Computed values

DFT-r2SCAN predicts that CaLaGaO4 [Pnma] has a r.m.s. amplitude of vibration of calcium parallel to the a axis at 298 K of 0.086 angstrom, an rms displacement of Ca along the b axis at 298 K of 0.076 angstrom, a u_rms,∥c(Ca, 298 K) of 0.079 angstrom, a r.m.s. amplitude of vibration of lanthanum parallel to the a axis at 298 K of 0.070 angstrom, an rms displacement of La along the b axis at 298 K of 0.073 angstrom and a u_rms,∥c(La, 298 K) of 0.078 angstrom. DFT-r2SCAN gives SnGe3 [P-4m2, No. 115] a u_rms,∥c(Sn, 298 K) of 0.092 angstrom, a 298 K rms displacement ⟨u_⊥c²⟩^(1/2) of tin atoms of 0.096 angstrom, a u_rms,∥c(Ge, 298 K) of 0.093 angstrom and a 298 K rms displacement ⟨u_⊥c²⟩^(1/2) of germanium atoms of 0.093 angstrom. DFT-r2SCAN gives Ca2InTaO6 [P21/c] a r.m.s. amplitude of vibration of tantalum parallel to the a axis at 298 K of 0.056 angstrom, an rms displacement of Ta along the b axis at 298 K of 0.055 angstrom, a u_rms,∥c(Ta, 298 K) of 0.056 angstrom, a r.m.s. amplitude of vibration of oxygen parallel to the a axis at 298 K of 0.082 angstrom, an rms displacement of O along the b axis at 298 K of 0.082 angstrom and a u_rms,∥c(O, 298 K) of 0.085 angstrom. DFT-r2SCAN gives KGa(SeO3)2 [Pnma, No. 62] a r.m.s. amplitude of vibration of potassium parallel to the a axis at 298 K of 0.124 angstrom, an rms displacement of K along the b axis at 298 K of 0.135 angstrom, a u_rms,∥c(K, 298 K) of 0.135 angstrom, a r.m.s. amplitude of vibration of gallium parallel to the a axis at 298 K of 0.082 angstrom, an rms displacement of Ga along the b axis at 298 K of 0.072 angstrom and a u_rms,∥c(Ga, 298 K) of 0.090 angstrom. DFT-r2SCAN gives AuIrS2 [P6_3/mmc, No. 194] a u_rms,∥c(Au, 298 K) of 0.059 angstrom, a 298 K rms displacement ⟨u_⊥c²⟩^(1/2) of gold atoms of 0.126 angstrom, a u_rms,∥c(Ir, 298 K) of 0.053 angstrom, a 298 K rms displacement ⟨u_⊥c²⟩^(1/2) of iridium atoms of 0.054 angstrom, a u_rms,∥c(S, 298 K) of 0.056 angstrom and a 298 K rms displacement ⟨u_⊥c²⟩^(1/2) of sulfur atoms of 0.066 angstrom. DFT-r2SCAN gives BaNi2Si2 [Cmcm, No. 63] a r.m.s. amplitude of vibration of silicon parallel to the a axis at 298 K of 0.077 angstrom, an rms displacement of Si along the b axis at 298 K of 0.072 angstrom and a u_rms,∥c(Si, 298 K) of 0.102 angstrom. r2SCAN+U+rVV10 gives CsVBr3 [P6_3/mmc, No. 194] a u_rms,∥c(Cs, 298 K) of 0.184 angstrom, a 298 K rms displacement ⟨u_⊥c²⟩^(1/2) of cesium atoms of 0.157 angstrom, a u_rms,∥c(V, 298 K) of 0.123 angstrom, a 298 K rms displacement ⟨u_⊥c²⟩^(1/2) of vanadium atoms of 0.119 angstrom, a u_rms,∥c(Br, 298 K) of 0.141 angstrom and a 298 K rms displacement ⟨u_⊥c²⟩^(1/2) of bromine atoms of 0.137 angstrom. r2SCAN+rVV10 predicts that rhenium dioxide trifluoride [P2_1/c, No. 14] has a r.m.s. amplitude of vibration of fluorine parallel to the a axis at 298 K of 0.136 angstrom, an rms displacement of F along the b axis at 298 K of 0.143 angstrom and a u_rms,∥c(F, 298 K) of 0.140 angstrom. DFT-r2SCAN predicts that Pt5TlSi [P4/mmm, No. 123] has a u_rms,∥c(Pt, 298 K) of 0.077 angstrom, a 298 K rms displacement ⟨u_⊥c²⟩^(1/2) of platinum atoms of 0.083 angstrom, a u_rms,∥c(Tl, 298 K) of 0.085 angstrom, a 298 K rms displacement ⟨u_⊥c²⟩^(1/2) of thallium atoms of 0.087 angstrom, a u_rms,∥c(Si, 298 K) of 0.077 angstrom and a 298 K rms displacement ⟨u_⊥c²⟩^(1/2) of silicon atoms of 0.074 angstrom. DFT-r2SCAN gives Cd2OS [I-42d, No. 122] a u_rms,∥c(Cd, 298 K) of 0.124 angstrom, a 298 K rms displacement ⟨u_⊥c²⟩^(1/2) of cadmium atoms of 0.126 angstrom, a u_rms,∥c(O, 298 K) of 0.107 angstrom, a 298 K rms displacement ⟨u_⊥c²⟩^(1/2) of oxygen atoms of 0.111 angstrom, a u_rms,∥c(S, 298 K) of 0.125 angstrom and a 298 K rms displacement ⟨u_⊥c²⟩^(1/2) of sulfur atoms of 0.118 angstrom. DFT-r2SCAN predicts that WSb2O6 [P2_1, No. 4] has a r.m.s. amplitude of vibration of tungsten parallel to the a axis at 298 K of 0.066 angstrom, an rms displacement of W along the b axis at 298 K of 0.073 angstrom, a u_rms,∥c(W, 298 K) of 0.072 angstrom, a r.m.s. amplitude of vibration of antimony parallel to the a axis at 298 K of 0.089 angstrom, an rms displacement of Sb along the b axis at 298 K of 0.095 angstrom and a u_rms,∥c(Sb, 298 K) of 0.097 angstrom. DFT-r2SCAN gives palladium(II) sulfate [P4_2/m, No. 84] a u_rms,∥c(Pd, 298 K) of 0.075 angstrom, a 298 K rms displacement ⟨u_⊥c²⟩^(1/2) of palladium atoms of 0.097 angstrom, a u_rms,∥c(S, 298 K) of 0.070 angstrom, a 298 K rms displacement ⟨u_⊥c²⟩^(1/2) of sulfur atoms of 0.099 angstrom, a u_rms,∥c(O, 298 K) of 0.098 angstrom and a 298 K rms displacement ⟨u_⊥c²⟩^(1/2) of oxygen atoms of 0.116 angstrom.